Compound  Space group  Method  Remark  Formation energy [eV per atom]
Mn₂Rh₃Ge  P3̄m1  DFT (r2SCAN)  -  -0.6
Al₂NbVTe₆  P1̄  r2SCAN+rVV10  -  -0.5
PbCr₂O₆  P3̄1m  DFT-PBEsol  -  -1.7
Ba₂Cu₃Se₅  Cmmm  vdW-DF-cx  -  -0.8
Pb4SnSe5  C2/m  N12  doubtful: it includes the strain energy of another functional's geometry  -0.5
C₄H₄MnN₈O₂  P2₁/c  r2SCAN+rVV10  -  0.0
BaPbHgO2I2  Cm  r2SCAN+rVV10  -  -1.5
YSc2RhIn3Ge2  Amm2  DFT (r2SCAN)  -  -0.7